First-principles data

- Ta6BaO16 [Amm2], valence-band holes: HSE06 with spin–orbit coupling (PF/τ)_max (300 K) 6.9 ×10¹⁰ W/(m K² s), (PF/τ)_max (600 K) 13 ×10¹⁰ W/(m K² s), (PF/τ)_max (900 K) 22 ×10¹⁰ W/(m K² s)
- Pt3ZnO6 [Cmmm], valence-band holes: r2SCAN with spin–orbit coupling (remark: The undoped crystal's own electrons and holes change the coefficient by 10 μV/K or more up to 10¹⁹ per cm³ at 600 K and up to 10²⁰ at 900 K, and the second set's often at heavier doping and lower temperature too. Those values hang on the gap, and on giving electrons and holes the same relaxation time. r2SCAN usually makes a gap too narrow. HSE06 gives these bands a gap of 1.12 eV) (PF/τ)_max (300 K) 40 ×10¹⁰ W/(m K² s), (PF/τ)_max (600 K) 56 ×10¹⁰ W/(m K² s), (PF/τ)_max (900 K) 67 ×10¹⁰ W/(m K² s)